formula	symmetry	method	formation energy [eV/atom]	measured
Sc3Ir2Zn	P4/mmm	HSE06	-0.99	-
TiPtGe	P4/nmm	PET-OMAD-S (machine-learned potential)	-0.56	-
Sc3Sn2	P4/mbm	r2SCAN	-0.63	-
YClF2	Cmcm	r2SCAN	-3.86	-
PbGe3	R-3m	PBEsol	0.18	-
Cr8O21	P-1	r2SCAN+U	-1.69	formation enthalpy = -4677.7 kJ/mol (298 K)
BaHfV2O8	P-3m1	PBEsol	-2.96	-
CuAuCdGeTe4	I-4	HSE06	-0.25	-